## Ti3Pd4Si4 [Immm]
DFT (r2SCAN) results
distance to the convex hull: 74 meV/atom
atomization energy per atom: 5.20 eV per atom
density of states at the Fermi energy: 0.29 per eV per atom
bare Sommerfeld coefficient: 7.5 mJ/(mol K²)
theoretical density: 6.86 g/cm³

## Co24Ni5 [I-43m]
DFT (r2SCAN) results
distance to the convex hull: 74 meV/atom
atomization energy per atom: 4.65 eV per atom
density of states at the Fermi energy: 0.97 per eV per atom
bare Sommerfeld coefficient: 66.4 mJ/(mol K²)
theoretical density: 9.00 g/cm³